Calculated properties

Within r2SCAN shifted to the HSE06 gap, BaCaBe2(BO3)2F2 (P-3c1) is found to have an index of refraction at 589 nm for light polarized perpendicular to the c-axis of 1.66 and a n (E ∥ c, λ = 589 nm) of 1.63.